DFT results

With DD-RSH-CAM with spin-orbit coupling, we obtain for cubic Na$_{3}$GeTaSi$_{3}$O$_{12}$ [Ia$\bar{3}$, No. 206] a calculated DD-RSH-CAM minimum direct gap minus fundamental gap of 0.00 eV.